Crystal, Space group, Theory, Resistivity rise at 300 K [% per K], Resistivity at 77 K [μΩ cm], Resistivity of 8nm wire along best of three axes at 300 K [μΩ cm], Current weighted mean free path at 300 K [nm], Drude lifetime at 300 K [fs], Electronic thermal conductivity by Wiedemann Franz at 300 K [W/(m K)]
SmCuPb, P63mc, r2SCAN, 0.35, 6.9, 91, 31, 42, 21
CaRu2SiP, I4mm, r2SCAN, 0.39, 3.1, 37, 6.0, 11, 27